GaB31N32 in P-43m by r²SCAN → unit cell volume 385.9 Å³, number of atoms in the cell 64, volume per atom 6.030 Å³